Computed values

At the r2SCAN+rVV10 level, In3PS3 (space group Pmn2_1) (for T = 300 K) shows a κph of 3.4 W/(m K), a lattice thermal conductivity without isotope scattering of 3.4 W/(m K), a polycrystalline lattice thermal conductivity (100 nm grain size) of 2.4 W/(m K), a lattice thermal diffusivity αL of 2.3 mm²/s, a volumetric heat capacity at constant volume of 1.44 MJ/(m³ K) and a Cv-weighted anharmonic phonon linewidth as % of frequency of 1.8.
According to r2SCAN+U, KCoO2 (space group P4/nmm) (for T = 300 K) has a κph of 8.6 W/(m K), a lattice thermal conductivity without isotope scattering of 8.7 W/(m K), a polycrystalline lattice thermal conductivity (100 nm grain size) of 6.3 W/(m K), a lattice thermal diffusivity αL of 3.6 mm²/s, a volumetric heat capacity at constant volume of 2.40 MJ/(m³ K) and a Cv-weighted anharmonic phonon linewidth as % of frequency of 1.9.